First-principles data

According to r²SCAN+U+rVV10, bismuth nickel fluoride (Bi2NiF8) [C2/m] has a hole mass (along b) of 2.8 m_e, a hole mass (at 21° from [101]) of 16 m_e and a hole mass (at 23° from [10−1]) of 25 m_e. According to r²SCAN+U, lithium zinc cobalt fluoride (Li2ZnCoF6) [R3] has a hole mass (in the ab plane) of 25 m_e and a hole mass (along c) of 22 m_e. According to r²SCAN+U, strontium scandium tungsten oxide (Sr2ScWO6) [P2_1/c] has a hole mass (at 13° from the normal to the ab plane) of 2.6 m_e, a hole mass (along b) of 4.8 m_e and a hole mass (at 13° from a) of 6.3 m_e. At the r²SCAN+rVV10 level, potassium sodium lanthanum bromide (K2NaLaBr6) [P2_1/c] shows a hole mass (at 13° from the normal to the ab plane) of 3.6 m_e, a hole mass (along b) of 14 m_e and a hole mass (at 13° from a) of 24 m_e. At the r2SCAN level, NbKO2F2 [P2_1/m] shows a hole mass (along a) of 1.6 m_e and a hole mass (along b) of 13 m_e. At the r²SCAN+U level, copper manganese vanadium oxide (CuMnVO4) [Cmcm] shows a hole mass (along c) of 1.4 m_e, a hole mass (along b) of 2.3 m_e and a hole mass (along a) of 6.5 m_e. At the r²SCAN+U level, Li2Fe3VO8 [R-3m] shows a hole mass (in the ab plane) of 1.5 m_e and a hole mass (along c) of 2.8 m_e. According to r²SCAN+rVV10, rubidium zirconium sulfide (Rb2ZrS4) [Pbca] has a hole mass (along a) of 0.54 m_e, a hole mass (along b) of 33 m_e and a hole mass (along c) of 40 m_e. At the r²SCAN+rVV10 level, C8H8FNO [Cc] shows a hole mass (along a) of 1.2 m_e. According to r²SCAN+rVV10, C18H20O [P-1] has a hole mass (at 8° from a) of 12 m_e, a hole mass (at 20° from b) of 23 m_e and a hole mass (at 17° from the normal to the ab plane) of 31 m_e. At the r²SCAN+U+rVV10 level, Cs3LiCr2Br9 [P-3m1] shows a hole mass (in the ab plane) of 1.9 m_e and a hole mass (along c) of 3.1 m_e. At the r²SCAN+U level, Sr2NiSe3O9 [P-1] shows a hole mass (at 17° from b) of 8.9 m_e, a hole mass (at 14° from [111]) of 22 m_e and a hole mass (at 19° from [10−1]) of 42 m_e. At the r²SCAN+rVV10 level, C16H14N2O10 [P-1] shows a hole mass (at 3° from a) of 18 m_e. According to r²SCAN+rVV10, cesium zinc bromide (Cs2ZnBr4) [P2_1/m] has a hole mass (along b) of 0.44 m_e, a hole mass (at 5° from a) of 11 m_e and a hole mass (at 5° from the normal to the ab plane) of 16 m_e. According to r2SCAN, BaLaCuO2(BO3) [P4bm] has a hole mass (in the ab plane) of 0.41 m_e. According to r²SCAN+rVV10, SnReO4Cl [Pmn21] has a hole mass (along a) of 5.4 m_e, a hole mass (along b) of 8.8 m_e and a hole mass (along c) of 14 m_e. According to r2SCAN, NaTl3Cu4Te2O12 [C2/m] has a hole mass (along b) of 8.2 m_e, a hole mass (at 17° from c) of 24 m_e and a hole mass (at 17° from the normal to the bc plane) of 35 m_e. According to r2SCAN, Tl2U3O8(TeO3)2 [P-1] has a hole mass (at 17° from a) of 6.2 m_e, a hole mass (at 13° from [1−11]) of 8.8 m_e and a hole mass (at 20° from [111]) of 17 m_e. According to r²SCAN+rVV10, Rb5AgP2 [P63/mmc] has a hole mass (in the ab plane) of 2.2 m_e and a hole mass (along c) of 2.2 m_e. According to r²SCAN+U, nickel platinum oxide (Ni2Pt3O8) [C2/m] has a hole mass (at 3° from the normal to the ab plane) of 1.1 m_e, a hole mass (at 3° from a) of 2.5 m_e and a hole mass (along b) of 2.6 m_e. At the r2SCAN level, cesium vanadium oxide (Cs3V5O14) [P31m] shows a hole mass (in the ab plane) of 2.4 m_e. At the r²SCAN+rVV10 level, Ga2GeSe6 [C2/c] shows a hole mass (at 7° from the normal to the bc plane) of 1.5 m_e, a hole mass (along b) of 1.6 m_e and a hole mass (at 7° from c) of 7.5 m_e. At the r2SCAN level, SrAl2Cm2O7 [I4/mmm] shows a hole mass (in the ab plane) of 1.8 m_e and a hole mass (along c) of 36 m_e. According to r2SCAN, strontium lead vanadium oxide (Sr2PbV2O8) [R3m] has a hole mass (in the ab plane) of 2.3 m_e and a hole mass (along c) of 3.5 m_e. According to r²SCAN+U, Li2W(PO4)2 [P21/c] has a hole mass (at 14° from [10−1]) of 2.9 m_e, a hole mass (along b) of 7.3 m_e and a hole mass (at 21° from [101]) of 8.9 m_e. At the r²SCAN+U level, radium strontium manganese oxide (RaSrMn2O6) [P6_3/mmc] shows a hole mass (in the ab plane) of 5.0 m_e and a hole mass (along c) of 3.3 m_e. At the r²SCAN+rVV10 level, cesium thallium copper bromide (Cs3TlCu2Br8) [P-3m1] shows a hole mass (in the ab plane) of 4.2 m_e and a hole mass (along c) of 27 m_e. According to r2SCAN, HoNbO4 [C2/c] has a hole mass (at 24° from the normal to the bc plane) of 1.3 m_e, a hole mass (at 24° from c) of 2.3 m_e and a hole mass (along b) of 7.5 m_e. At the r²SCAN+rVV10 level, PaRbOS2 [P2_1/m] shows a hole mass (at 7° from [101]) of 2.5 m_e, a hole mass (along b) of 3.6 m_e and a hole mass (at 15° from [10−1]) of 15 m_e. According to r²SCAN+rVV10, sodium lithium magnesium bromide (Na3Li3MgBr8) [R-3m] has a hole mass (in the ab plane) of 1.6 m_e and a hole mass (along c) of 6.8 m_e. At the r²SCAN+rVV10 level, barium calcium selenide (Ba2CaSe3) [Fddd] shows a hole mass (along b) of 0.74 m_e, a hole mass (along c) of 0.86 m_e and a hole mass (along a) of 0.88 m_e. At the r2SCAN level, LiZrO5P [C2/c] shows a hole mass (along c) of 0.28 m_e.